{"formula": "W5Si3-type Si₃V₅", "xc": "r²SCAN+rVV10", "spin moment per V atom [μ_B]": 0.00}